DFT results

CaMgSn2N4 (space group R-3m) / r2SCAN+rVV10 / modulus of elasticity in shear: 118 GPa / tensile modulus: 288 GPa
CaScZnGa intermetallic (space group F-43m) / r²SCAN / bare Drude plasma energy: 4.15 eV / lowest volume plasmon energy E_p: 12.98 eV / solar absorptivity of the opaque material: 42 % / luminous transmittance T_lum for a 10 nm thin film: 25 % / ⟨ε_2^inter⟩ (800–2500 nm): 33
Sc3NiCu2 (space group Cmmm) / r²SCAN / mean atoms-in-molecules (AIM) basin volume for Sc: 11.3 Å3 / mean atoms-in-molecules (AIM) basin volume for Ni: 21.9 Å3 / mean atoms-in-molecules (AIM) basin volume for Cu: 21.6 Å3
Ba2Pd4AgGa3 intermetallic (space group P-4m2) / r²SCAN / number of electrons in occupied 5p states per Ba atom: 5.9 / barycentre of the filled part of the Ba 5p band referenced to the Fermi energy: -13.45 eV / number of electrons in occupied 4d states per Pd atom: 9.4 / barycentre of the filled part of the Pd 4d band referenced to the Fermi energy: -3.03 eV / number of electrons in occupied 4d states per Ag atom: 9.8 / barycentre of the filled part of the Ag 4d band referenced to the Fermi energy: -4.81 eV
Zr5Al3C (space group P63/mcm), (0001) surface, ending in half a plane of Zr2C over Zr3Al3 / r²SCAN / half the trace of the surface stress tensor (tensile positive): 0.4 N/m
NiZrHfGeSi (space group Cm) / BEEF-vdW (remark: doubtful: it includes the strain energy of another functional's geometry) / E_f: -0.8 eV per atom
CrAl intermetallic (space group Fd-3m), (110) in-plane biaxial strain of +3% / rMS-RPBEl / total magnetic moment per atom: 0.0 Bohr magnetons per atom
thallium zinc bromide (Tl2ZnBr8) (space group C2/m) / r2SCAN+rVV10 shifted to the HSE06 gap / calculated optical absorption onset relative to E_g: 0.13 eV / direct-transition absorption onset at α = 10 × 10⁴ cm⁻¹: 3.17 eV / α_direct at λ = 589 nm: 0.00 per μm / theoretical maximum power conversion efficiency of a 0.5 μm thick solar cell from direct absorption: 13.9 %
Mn2V3W(PO4)6 (space group P1) / r2SCAN+U / electron density-of-states effective mass: 15 m_0 / N_C (300 K): 1.5e+21 per cm³ / energy of the next same-spin conduction band above the lowest conduction band: 0.01 eV / hole mass: 11 m_0 / density of states effective mass of holes: 7.3 m_0 / N_V (300 K): 4.9e+20 per cm³
La2Ni3Ga intermetallic (space group Fmmm) / r²SCAN / electric field gradient V_zz at Ga: 7.21 ×10²¹ V/m² / (V_xx − V_yy)/V_zz at the Ga site: 0.15 / abs(C_Q) for Ga: 29.8 MHz / highest nuclear quadrupole resonance frequency of gallium: 15.0 MHz
Ca5Mg2Ni2 (space group Cmce) / r²SCAN / lightness (L*): 81 / a*: 3 / colour coordinate b*: 3 / CIELAB chroma: 4
bismuth tin oxide (Bi6SnO12) (space group R-3) / r²SCAN / mass density: 9.06 g cm⁻³